{"compound": "rhombohedral MnMgO2", "space_group": "R-3m", "system": "at 600 K", "method": "r2SCAN+U", "wavenumber below which vibrational modes carry 50% of the heat current [cm^-1]": 120, "wavenumber below which vibrational modes carry 90% of the heat current [cm^-1]": 346}
{"compound": "Er2Cu(SO4)2(TeO3)2", "space_group": "P-1", "system": "at 300 K", "method": "r2SCAN", "wavenumber below which vibrational modes carry 50% of the heat current [cm^-1]": 45, "wavenumber below which vibrational modes carry 90% of the heat current [cm^-1]": 199}
{"compound": "orthorhombic ferric antimonate", "space_group": "Cmmm", "system": "at 300 K", "method": "r2SCAN+U", "wavenumber below which vibrational modes carry 50% of the heat current [cm^-1]": 108, "wavenumber below which vibrational modes carry 90% of the heat current [cm^-1]": 271}
{"compound": "tetragonal TaScPtO6", "space_group": "P42nm", "system": "at 300 K", "method": "r2SCAN", "wavenumber below which vibrational modes carry 50% of the heat current [cm^-1]": 68, "wavenumber below which vibrational modes carry 90% of the heat current [cm^-1]": 151}
{"compound": "olivine-type GaYCaO4", "space_group": "Pnma", "system": "at 300 K", "method": "r2SCAN", "wavenumber below which vibrational modes carry 50% of the heat current [cm^-1]": 66, "wavenumber below which vibrational modes carry 90% of the heat current [cm^-1]": 153}
{"compound": "B2 potassium bromide", "system": "at 300 K", "method": "r2SCAN+rVV10", "wavenumber below which vibrational modes carry 50% of the heat current [cm^-1]": 59, "wavenumber below which vibrational modes carry 90% of the heat current [cm^-1]": 91}
{"compound": "orthorhombic Ge3O4", "space_group": "Pbam", "system": "at 600 K", "method": "r2SCAN", "wavenumber below which vibrational modes carry 50% of the heat current [cm^-1]": 70, "wavenumber below which vibrational modes carry 90% of the heat current [cm^-1]": 222}
{"compound": "monoclinic TaCuO3", "space_group": "C2/m", "system": "at 600 K", "method": "r2SCAN", "wavenumber below which vibrational modes carry 50% of the heat current [cm^-1]": 35, "wavenumber below which vibrational modes carry 90% of the heat current [cm^-1]": 218}
{"compound": "monoclinic molybdenum ferrite", "space_group": "C2/m", "system": "at 300 K", "method": "r2SCAN+U", "wavenumber below which vibrational modes carry 50% of the heat current [cm^-1]": 74, "wavenumber below which vibrational modes carry 90% of the heat current [cm^-1]": 153}
{"compound": "Na3LiP2O7", "space_group": "C2221", "system": "at 300 K", "method": "r2SCAN", "wavenumber below which vibrational modes carry 90% of the heat current [cm^-1]": 455}
{"compound": "cubic ordered In0.875Ga0.125P", "space_group": "F-43m", "system": "at 600 K", "method": "r2SCAN+rVV10", "wavenumber below which vibrational modes carry 50% of the heat current [cm^-1]": 49, "wavenumber below which vibrational modes carry 90% of the heat current [cm^-1]": 88}
{"compound": "CoNb2S6", "space_group": "P-1", "system": "at 600 K", "method": "r2SCAN+rVV10", "wavenumber below which vibrational modes carry 50% of the heat current [cm^-1]": 76, "wavenumber below which vibrational modes carry 90% of the heat current [cm^-1]": 195}
{"compound": "orthorhombic MnBaKO4", "space_group": "Pnma", "system": "at 300 K", "method": "r2SCAN+U", "wavenumber below which vibrational modes carry 50% of the heat current [cm^-1]": 47, "wavenumber below which vibrational modes carry 90% of the heat current [cm^-1]": 326}
{"compound": "SrVO3Cl", "space_group": "Pnma", "system": "at 600 K", "method": "r2SCAN", "wavenumber below which vibrational modes carry 50% of the heat current [cm^-1]": 141, "wavenumber below which vibrational modes carry 90% of the heat current [cm^-1]": 560}
{"compound": "hexagonal magnesium monoxide", "space_group": "P63mc", "system": "at 300 K", "method": "r2SCAN", "wavenumber below which vibrational modes carry 50% of the heat current [cm^-1]": 182, "wavenumber below which vibrational modes carry 90% of the heat current [cm^-1]": 353}
{"compound": "monoclinic CaGeP2O8", "space_group": "C2/c", "system": "at 600 K", "method": "r2SCAN", "wavenumber below which vibrational modes carry 50% of the heat current [cm^-1]": 84, "wavenumber below which vibrational modes carry 90% of the heat current [cm^-1]": 391}